Calculated properties

Cu2MnGaSe4 (I-42m) / r2SCAN / high-frequency edge of the phonon DOS 243 cm-1 / mean phonon frequency 152 cm-1 / Debye temperature from the mean phonon frequency 291 K / widest gap in the phonon density of states 18 cm-1 / zero-point energy correction 28.2 meV/atom / specific heat at constant volume at 298 K 0.334 kJ/(kg K)
cubic Ti4CN3 (Pm-3m, #221) / r2SCAN / surface energy of the most stable facet and termination in the N-rich limit 1.39 J/m2 / work function of the most stable termination of the lowest-energy surface in the N-rich limit 2.81 eV